{"compound": "cubic Ag2O", "space_group": "Pn-3m", "system": "at 3 GPa", "method": "PBEsol", "frequency of the lowest Γ-point optical mode (negative values denote imaginary frequencies) [cm-1]": 43.24}
{"compound": "AgBaAs", "space_group": "P6̄m2, #187", "method": "PBEsol", "frequency of the lowest Γ-point optical mode (negative values denote imaginary frequencies) [cm-1]": 77.78}
{"compound": "TaCo₂Ag", "space_group": "P4/mmm, #123", "method": "PBEsol", "frequency of the lowest Γ-point optical mode (negative values denote imaginary frequencies) [cm-1]": 101.7}
{"compound": "PdS", "space_group": "P6₃/mmc, #194", "system": "cell parameters taken from NiS", "method": "PET-OMat-S (machine-learned potential)", "frequency of the lowest Γ-point optical mode (negative values denote imaginary frequencies) [cm-1]": 131.1}